We ran DFT (PBE) on Al2PAs (space group P3m1) and found that its volume of the unit cell is 88.62 Å³ and its number of formula units Z is 1.

We ran DFT (PBE) on ScAuSi (space group P-62m) and found that its volume of the unit cell (Z = 3) is 158.6 Å³.

When LiTl7Ti8W8O40F8 (space group Cm) is calculated with r²SCANh, the volume of the unit cell (144 atoms) is 2163 Å³.

We ran r2SCAN meta-GGA on Pr3Lu3CrSbTe (space group P-62m) and found that its volume of the unit cell (Z = 2) is 523.1 Å³ and its volume per atom is 29.06 Å³.

When LuScSe2O6F2 (space group Pm) is calculated with LC-ωPBE, the volume of the unit cell (12 atoms) is 182.4 Å³ and the volume per atom is 15.20 Å³.

When Ta2NbAu6 (space group R-3m) is calculated with PET-MAD-S 1.6 (machine-learned potential), the volume of the unit cell (hexagonal axes, Z = 3) is 462.3 Å³.

When AlGeTe3 (space group R-3) is calculated with HSE06 hybrid DFT, the volume of the unit cell (hexagonal axes, 30 atoms) is 957.9 Å³.

When Ce3Sn5 (space group Cmcm) is calculated with r2SCAN meta-GGA, the volume of the unit cell (32 atoms) is 906.6 Å³.